Computed values

tetragonal Au5Cu4(301) surface in I4/mmm / DFT (r2SCAN) / surface energy σ 1.07 J/m2
hexagonal Cr5P3 in P63/mcm / DFT (r2SCAN) / ⟨V_Bader⟩(Cr) 9.9 Å^3 / ⟨V_Bader⟩(P) 15.2 Å^3